First-principles data

At the r2SCAN+rVV10 level, AgSnSe in P2₁/c shows an average Bader volume of Ag of 21.7 Å3, an average Bader volume of Sn of 23.6 Å3 and an average Bader volume of Se of 28.6 Å3.
According to HSE06 + spin-orbit coupling, conduction electrons in beta1-K₂ThF₆ has a Seebeck coefficient α for a doping density of 1e+18/cm³ at 600 K of -602 μV/K, a Seebeck coefficient α for a doping density of 1e+19/cm³ at 600 K of -404 μV/K, a Seebeck coefficient α for a doping density of 1e+20/cm³ at 600 K of -214 μV/K and a Seebeck coefficient α for a doping density of 1e+21/cm³ at 600 K of -60 μV/K.
According to DFT (PBEsol), Mn₃N in P6₃22 (remark: not the ground state) has a net magnetic moment μ of 0.6 μB/atom.
According to hybrid DFT (HSE06), a Li-on-Cu substitution in chalcopyrite CuBSe₂ (1 in 10) has a calculated max. energy gap near EF of 2.440 eV and a calculated E_gap (HOMO-LUMO) of 2.440 eV.
According to LAK, HfWO5 in C2/m (Cm order with 86% unlike pairs) (remark: doubtful: it includes the strain energy of another functional's geometry) has a configurational energy (Pm ordering taken as zero) of -86.59 meV/atom.
At the DFT (r2SCAN) level, Mn₃CoGe₂ in P6̄m2 shows a volumetric mass density of 7.51 g/cm^3, a decomposition energy (negative if stable) of 96 meV/atom, a cohesive energy per atom of 3.82 eV atom⁻¹ and a N(EF) of 0.47 per eV per atom.
At the DFT (r2SCAN) level, SrAsO₃ in P1 shows an E above hull of 68 meV/atom, a cohesive energy per atom of 4.90 eV atom⁻¹ and a volumetric mass density of 4.16 g/cm^3.
According to r2SCAN shifted to the HSE06 gap, Sr₂GdOsO₆ in C2/m has a calculated onset energy in excess of the band gap Eg of 0.71 eV, a direct-transition absorption onset at α = 10 × 10⁴ cm⁻¹ of 2.99 eV, an α_dir(589 nm) of 0.00 per μm and a theoretical maximum power conversion efficiency of a 0.5 μm thick solar cell from direct absorption of 5.8 %.
At the AM05 level, SrS₃ in P4̄2₁m shows a direction-averaged hole mass mh (harmonic mean) of 1.071 m0, a Hill shear modulus of 30.58 GPa, a modulus of elasticity (Hill average) of 74.98 GPa, an elastic stiffness coefficient c11 of 81.05 GPa and an elastic stiffness coefficient c12 of 44.35 GPa.
According to r2SCAN+rVV10, C10H9CdNO8 in P-1 has a bulk modulus K of 18 GPa.
At the r2SCAN+rVV10 shifted to the HSE06 gap level, C₂H₄N₁₂ in P2₁/c shows a n(0) of 1.86, an optical permittivity ε_opt of 3.48, a n at 589 nm of 1.98, a double refraction at long wavelengths of 0.321, a birefringence value (Δn) at λ = 589 nm of 0.445 and a constringence of 7.5.
According to DFT (r2SCAN), Sc₇BCl₁₂ in R3 has a modulus of rigidity of 24.5 GPa, a modulus of elasticity in tension of 59.0 GPa, a Poisson's ratio ν of 0.20, a volumetric mass density of 2.83 g/cm^3, a hydrostatic bulk modulus of 33.0 GPa and a universal anisotropy factor AU of 0.16.
At the DFT (PBEsol) level, CaAgO₂ in P4/mmm (remark: without LO-TO splitting) shows a highest phonon wavenumber at q = 0 (without LO–TO splitting) of 629 cm-1.
According to DFT (r2SCAN), CoInZrS₃ in Cmcm has a calculated direct band gap of 0.65 eV.
At the r2SCAN+U level, Na₄MnO₄ in P1̄ shows a n(Mn 3d) per atom summed over filled states of 4.9, a VBM-referenced center of mass of the occupied Mn 3d partial DOS of -4.28 eV, a n(O 2p) per atom summed over filled states of 5.2 and a VBM-referenced center of mass of the occupied O 2p partial DOS of -3.17 eV.
According to PBE0, LuBeF5 in Pnma has a calculated direct band gap of 10.46 eV, a volumetric mass density of 5.21 g/cm^3 and a decomposition energy (negative if stable) of 13 meV/atom.